Computed values

Task: estimate the r2SCAN+rVV10 result for tetragonal MgF2(100) on a tetragonal LaOBr(001) substrate.
Answer: work of separation 0.142 J/m², shortest distance across 2.95 Å and interface dipole 0.399 eV

Task: estimate the r2SCAN+rVV10 result for a Ni(001) coating on PbF2(110) (remark: this method failed a lab check: a work of adhesion's change between two substrates).
Answer: work of separation 0.90 J/m², work of adhesion (at most twice the metal's surface energy) 0.90 J/m² and contact angle 134 degrees

Q: What does r2SCAN+rVV10 give for Os(0001) on Mo2C(111) (ζ-Fe2N structure)?
A: The work of separation is 4.20 J/m², the work of adhesion (at most twice the metal's surface energy) is 4.20 J/m², the contact angle is 81.2 degrees and the spacing is 1.76 Å.

Q: What does r2SCAN+rVV10 give for trigonal Te(10-10) on a monoclinic ZrO2(110) substrate?
A: The work of separation is 0.44 J/m², the shortest distance across is 2.64 Å and the interface dipole is 0.05 eV.

Task: estimate the r2SCAN+rVV10 result for cubic ThP(100) on a tetragonal TiAl(110) substrate.
Answer: work of separation 2.40 J/m², shortest distance across 2.57 Å and contact potential -1.20 eV

Task: estimate the r2SCAN+rVV10 result for cubic Ta(100) on a monoclinic GeS2(001) substrate (remark: this method failed a lab check: work of separation).
Answer: work of separation 3.73 J/m²

Task: estimate the r2SCAN+rVV10 result for Fm-3m Ag(100) on Fm-3m CaSe(100) (remark: this method failed a lab check: work of separation).
Answer: work of separation 0.760 J/m²

Task: estimate the r2SCAN+rVV10 result for orthorhombic YCuS2(001) on a monoclinic PbTi3O7(101) substrate.
Answer: work of separation 0.77 J/m², shortest distance across 2.06 Å and interface dipole 1.19 eV

Q: What does r2SCAN+rVV10 give for orthorhombic ZrGe2(010) on an orthorhombic Bi2S3(100) substrate (remark: this method failed a lab check: work of separation)?
A: The work of separation is 1.30 J/m².

Q: What does r2SCAN+rVV10 give for orthorhombic InPO4(011) on a hexagonal GaN(11-20) substrate?
A: The work of separation is 1.11 J/m², the shortest distance across is 1.93 Å and the interface dipole is 0.471 eV.

Q: What does r2SCAN+rVV10 give for tetragonal AlInP2(100) [zincblende (110)] on a rhombohedral BaTiO3(11-20) substrate?
A: The work of separation is 1.67 J/m², the shortest distance across is 1.82 Å and the interface dipole is 2.36 eV.

Q: What does r2SCAN+rVV10 give for cubic NaCl(110) on a monoclinic GdTaO4(001) substrate?
A: The work of separation is 0.726 J/m², the shortest distance across is 2.24 Å and the interface dipole is -0.839 eV.

Task: estimate the r2SCAN+rVV10 result for monoclinic Al2O3(100) on a tetragonal AlInAs2(001) [zincblende (100)] substrate.
Answer: work of separation 0.515 J/m², shortest distance across 2.36 Å and interface dipole -0.461 eV

Q: What does r2SCAN+rVV10 give for tetragonal Si3Ge(112) [diamond structure (110)] on a cubic YPtSb(110) substrate?
A: The work of separation is 1.85 J/m², the shortest distance across is 2.41 Å and the interface dipole is 1.12 eV.

Task: estimate the r2SCAN+rVV10 result for orthorhombic BiVO4(010) on a cubic CdO(100) substrate.
Answer: work of separation 0.78 J/m², shortest distance across 2.11 Å and interface dipole 1.13 eV

Task: estimate the r2SCAN+rVV10 result for cubic ZnS(110) on an orthorhombic GdScO3(100) substrate.
Answer: work of separation 1.28 J/m², shortest distance across 1.97 Å and interface dipole 1.32 eV

Task: estimate the r2SCAN+rVV10 result for Fm-3m LaSb(100) on I4/mmm TiGa3(001), fit 3.
Answer: work of separation 1.56 J/m², shortest distance across 2.68 Å and contact potential -0.355 eV

Task: estimate the r2SCAN+rVV10 result for F-43m BN(110) on F-43m GaP(110).
Answer: work of separation 0.382 J/m², shortest distance across 1.84 Å and interface dipole 0.578 eV

Q: What does r2SCAN+rVV10 give for cubic Ir(111) on a cubic Nb3Ge(111) substrate?
A: The work of separation is 4.80 J/m², the shortest distance across is 2.54 Å and the contact potential is 1.92 eV.

Q: What does r2SCAN+rVV10 give for Sn(100) on Ta-ended Ta2N(0001) (ε-Fe2N structure)?
A: The work of separation is 3.43 J/m², the contact angle is 0 degrees and the spacing is 2.28 Å.

Q: What does r2SCAN+rVV10 give for TiAl(101) on VB(111) (CrB structure)?
A: The work of separation is 4.53 J/m², the work of adhesion (at most twice the metal's surface energy) is 4.09 J/m², the contact angle is 0 degrees and the spacing is 1.73 Å.

Task: estimate the r2SCAN+rVV10 result for I41/a AgTcO4(001) on R-3m Sb2Te3(0001).
Answer: work of separation 0.333 J/m², shortest distance across 3.06 Å and interface dipole 0.893 eV

Q: What does r2SCAN+rVV10 give for tetragonal XeIF7(112) on a cubic InAs(110) substrate?
A: The work of separation is 0.91 J/m², the shortest distance across is 1.78 Å and the interface dipole is 1.41 eV.

Q: What does r2SCAN+rVV10 give for cubic SiGe(110) on a tetragonal Zr3GeO8(101) substrate?
A: The work of separation is 1.51 J/m², the shortest distance across is 1.65 Å and the interface dipole is 1.65 eV.

Task: estimate the r2SCAN+rVV10 result for orthorhombic GeS(100) on a trigonal HfSe2(0001) substrate.
Answer: work of separation 0.31 J/m², shortest distance across 3.30 Å and interface dipole -0.09 eV

Task: estimate the r2SCAN+rVV10 result for cubic HfB12(100) on a tetragonal AgTcO4(001) substrate (remark: this method failed a lab check: work of separation).
Answer: work of separation 2.59 J/m²

Task: estimate the r2SCAN+rVV10 result for cubic SnTe(100) on a hexagonal YInO3(10-10) substrate.
Answer: work of separation 1.09 J/m², shortest distance across 2.14 Å and interface dipole 0.998 eV

Task: estimate the r2SCAN+rVV10 result for hexagonal Ho(10-10) on a cubic Dy2O3(110) substrate (remark: this method failed a lab check: work of separation).
Answer: work of separation 2.20 J/m²

Q: What does r2SCAN+rVV10 give for cubic Ca3BiN(100) on a tetragonal SnO2(100) substrate?
A: The work of separation is 1.73 J/m² and the shortest distance across is 2.04 Å.

Q: What does r2SCAN+rVV10 give for orthorhombic HfSi(001) on a monoclinic Zn3Mo2O9(001) substrate (remark: this method failed a lab check: work of separation)?
A: The work of separation is 1.64 J/m².

Task: estimate the r2SCAN+rVV10 result for cubic TiC(100) on a hexagonal Mo2GaC(0001) substrate.
Answer: work of separation 4.35 J/m², shortest distance across 2.15 Å and contact potential -0.14 eV

Q: What does r2SCAN+rVV10 give for tetragonal AgInSe2(110) on a cubic GaSb(110) substrate?
A: The work of separation is 1.10 J/m², the shortest distance across is 2.45 Å and the interface dipole is 0.34 eV.